Ag$_3$ZrTe$_4$ (P$\bar{4}$3m) by r2SCAN+rVV10 (remark: the crystal is unstable) => energy released on O$_2$ uptake 12.30 eV per molecule